Simulation summary

HSE06 gives N-Nb2O5 (C2/m) a calculated direct band gap of 3.49 eV. When Nb2O5 (orthorhombic, Pbam) is measured, the band gap is 3.5 eV.
HSE06 predicts that ordered Zn0.25Cd0.75S (Pm) has a V/N of 24.1 Å³ per atom.
MACE-MPA-0 (machine-learned potential) predicts that In3AlN2Sb2 (Pm) has a Debye temperature derived from elastic moduli of 211.9 K.
r2SCAN gives YIrP (I41md) an imaginary part of the dielectric constant due to interband transitions at 0.5 eV of 46, an imaginary part of the dielectric constant due to interband transitions at 0.75 eV of 19, an imaginary part of the dielectric constant due to interband transitions at 1 eV of 24, an imaginary part of the dielectric constant due to interband transitions at 1.25 eV of 20, an imaginary part of the dielectric constant due to interband transitions at 1.5 eV of 19 and an imaginary part of the dielectric constant due to interband transitions at 2 eV of 14.
r2SCAN gives Cu2MnSb (P4/mmm) an imaginary part of the dielectric constant due to interband transitions at 0.5 eV of 76, an imaginary part of the dielectric constant due to interband transitions at 0.75 eV of 61, an imaginary part of the dielectric constant due to interband transitions at 1 eV of 32, an imaginary part of the dielectric constant due to interband transitions at 1.25 eV of 25, an imaginary part of the dielectric constant due to interband transitions at 1.5 eV of 23 and an imaginary part of the dielectric constant due to interband transitions at 2 eV of 24.
r2SCAN gives Sr3Ru(CN)3 (P63/m) an unsigned quadrupole coupling constant (QCC) of N of 1.82 MHz and a N NQR frequency ν_NQR (highest line) of 1.38 MHz.
r2SCAN+rVV10 shifted to the HSE06 gap gives Nb3SI3Br3Cl (P3m1) a calculated E_onset − Eg of 0.00 eV, a direct-transition absorption onset at α = 10 × 10⁴ cm⁻¹ of 1.67 eV, an α_direct at λ = 589 nm of 18 per μm and a theoretical maximum power conversion efficiency of a 0.5 μm thick solar cell from direct absorption of 31.8 %.
r2SCAN+rVV10 predicts that Rb2TcCl6 (I4/mmm) has a largest spin magnetic moment in an atom-centered sphere of 2.06 Bohr magnetons.
r2SCAN gives KV3O8 (P21/m) (300 K) a lattice thermal conductivity of 1.7 W/(m·K), a lattice contribution to thermal conductivity in the isotopically pure limit of 1.7 W/(m·K), a κ_lat (grain size 100 nm) of 1.5 W/(m·K), a lattice component of thermal diffusivity of 0.76 mm²/s, a constant-volume heat capacity of 2.27 MJ/(m³ K) and a mode-heat-capacity-weighted average anharmonic linewidth as a percentage of frequency of 3.9.
r2SCAN gives NbMo2B4 (Immm) a CIELAB lightness L* of 84, a CIELAB a* (+ red, − green) of 1, a CIELAB b* of 12 and a CIELAB chroma C* of 12.
r2SCAN gives Li2Cr2O7·2H2O (Cc) an effective mass of electrons at an angle of 5° to [101] of 8.1 mₑ.
r2SCAN gives Sc2ZnSi2 (C2/m) a net magnetization of 0.00 μ_B/atom.
r2SCAN predicts that CsTlPuO4 (Imma) has a VB1–VB2 splitting in the spin channel of the VBM of 0.03 eV.
r2SCAN+rVV10 predicts that ordered Cd0.5Zn0.5Te0.75Se0.25 (C2) has an effective mass of holes at 20° to the ab-plane normal of 0.30 mₑ, a hole effective mass along [010] of 0.57 mₑ and a mh at 20° to [100] of 1.4 mₑ.
PET-OMat-S (machine-learned potential) predicts that TaCoAl2 (P4/mmm) has a C44 of 122.6 GPa, a polycrystalline Poisson's ratio ν (Hill average) of 0.269, a longitudinal sound velocity vl (polycrystalline) of 5.703 km s⁻¹, a polycrystalline transverse sound velocity of 3.205 km s⁻¹ and a Debye temperature derived from elastic moduli of 439.1 K.
r2SCAN+SOC gives Mg_Sn^{×} (site 1 of 2) in Mg5AgSn4 (P4/mmm) (40-atom supercell, elemental reference states) (remark: doubtful: it includes the strain energy of another functional's geometry) a formation energy of -0.12 eV.